With LDA, we obtain for tetragonal Hf3ZrZn2In2 intermetallic (space group #107) (remark: doubtful: it includes the strain energy of another functional's geometry) an energy of mixing from Zr2ZnIn and Hf2ZnIn in the P4/mmm structure of -1.457 meV/atom.